Co3Mo3Nb (space group P-6m2, No. 187) | HSE06 | unit cell volume: 92.57 Å³ | number of formula units Z: 1
Sn2PbBaO6 (space group P4/mmm, No. 123) | MACE-MPA-0 (machine-learned potential) | unit cell volume: 143.3 Å³ | number of formula units Z: 1
K2SeCl4 (space group I4/mmm, No. 139) | HSE06 | unit cell volume (Z = 2): 438.2 Å³
ferroselite (iron diselenide) | revPBE | unit cell volume: 101.6 Å³ | number of atoms in the cell: 6 | volume per atom: 16.94 Å³
ordered Zr0.75Ti0.25Ta4N6 (space group P312, No. 149) | r2SCAN | unit cell volume: 492.4 Å³ | number of atoms in the cell: 44
ordered Hf0.5Ti0.5N (space group P-6m2, No. 187) | MACE-MPA-0 (machine-learned potential) | unit cell volume: 42.46 Å³ | number of atoms in the cell: 4
ZrGeSi2O8 (space group Cmm2) | AM05 | unit cell volume (Z = 2): 229.0 Å³
Al4Ir2Mn (space group R-3m, No. 166) | r2SCAN | unit cell volume (hexagonal axes): 313.1 Å³ | number of formula units Z: 3
VAu2 (space group Cmcm) | PET-OMat (a learned potential that was trained on PBE), at its own relaxed structure and not DFT's (remark: in space group I4/mmm) | unit cell volume: 201.0 Å³ | number of formula units Z: 4
Ga2AgPd (space group P2_1, No. 4) | r2SCAN | unit cell volume (Z = 4): 254.2 Å³
H4MgZnO4 (space group C2/m, No. 12) | PBE+D3(BJ) | unit cell volume: 161.2 Å³ | number of formula units Z: 2
TiInF4 (space group P-43m, No. 215) | LAK | unit cell volume: 132.4 Å³ | number of formula units Z: 1
Sc5ZrCo4 (space group P4/mmm) | r2SCAN | unit cell volume: 172.0 Å³ | number of atoms in the cell: 10
ordered Cd0.2Zn0.8Se0.2Te0.8 (space group Imm2, No. 44) | HSE06 | unit cell volume: 578.9 Å³ | number of atoms in the cell: 20 | volume per atom: 28.95 Å³
YNb2Al4 (space group I4/mmm) | HSE06 | unit cell volume: 258.3 Å³ | number of atoms in the cell: 14
CoFeNi (space group I4mm, No. 107) | PBE | unit cell volume: 67.28 Å³ | number of atoms in the cell: 6
Li3LaBa2O7 (space group Pmmm, No. 47) | PET-OMat-S (machine-learned potential) | unit cell volume: 185.6 Å³ | number of formula units Z: 1 | volume per atom: 14.28 Å³
wurtzite aluminum antimonide | PBE | unit cell volume (Z = 2): 120.2 Å³ | volume per atom: 30.04 Å³
Sc2Fe3Co (space group P4332) | r2SCAN | unit cell volume: 347.0 Å³ | number of formula units Z: 4
SnGe2Se2S (space group Cmc2_1, No. 36) | r2SCAN+rVV10 | unit cell volume (24 atoms): 766.3 Å³
Pd5Ca (space group P6/mmm, No. 191) | rVV10 | unit cell volume (Z = 1): 112.5 Å³ | volume per atom: 18.75 Å³
CuMo2Ti2 (space group I4/mmm, No. 139) | PBEsol | unit cell volume (10 atoms): 148.2 Å³
LuLiS2 (space group R-3m, No. 166) | r2SCAN | unit cell volume (hexagonal axes, Z = 3): 232.7 Å³
Co5YGe3 (space group Cmcm, No. 63) | r2SCAN | unit cell volume (Z = 4): 524.5 Å³
B3P4N3Se2 (space group P3, No. 143) | r2SCAN | unit cell volume (Z = 3): 863.3 Å³ | volume per atom: 23.98 Å³
ZrLi2SeO6 (space group R3, No. 146) | PBEsol | unit cell volume (hexagonal axes): 296.2 Å³ | number of formula units Z: 3
Sn9Ca2Sr (space group P4/mmm, No. 123) | r2SCAN | unit cell volume: 326.8 Å³ | number of formula units Z: 1
Ba4GeTeIBr (space group P2/m) | SevenNet-l3i5 (machine-learned potential) | unit cell volume: 348.4 Å³ | number of atoms in the cell: 8 | volume per atom: 43.55 Å³
C11H11NO5Zn (space group P2_1, No. 4) | r2SCAN+rVV10 | unit cell volume: 558.0 Å³ | number of formula units Z: 2
Co2VZr3 (space group Fmm2, No. 42) | MACE-MPA-0 (machine-learned potential) | unit cell volume: 411.9 Å³ | number of atoms in the cell: 24
CdRb2GeS4 (space group I-4, No. 82) | AM05 | unit cell volume: 465.1 Å³ | number of formula units Z: 2 | volume per atom: 29.07 Å³
Sr2MgRuO6 (space group I4/m) | PBE | unit cell volume (20 atoms): 249.0 Å³ | volume per atom: 12.45 Å³